## rock-salt manganous oxide
rVV10 results
remark: in its own antiferromagnetic order
total magnetic moment: 0.00 μB per formula unit

## orthorhombic CaLiN [Pnma]
r2SCAN results
net magnetic moment: 0.00 μB/formula unit